## MgCd2Zn2Te5 (R3m)
PBE+D3(BJ) results
conventional cell volume (hexagonal axes, 30 atoms): 959.1 Å³